crystal	method	free energy of segregation to grain boundaries [eV]	segregation energy at the deepest site [eV]	volume added per dissolved atom [Å³]
yttrium in copper at 900 K	r²SCAN	-1.37	-1.65	16.6
Se in Al at 600 K	r²SCAN	-0.798	-1.22	5.96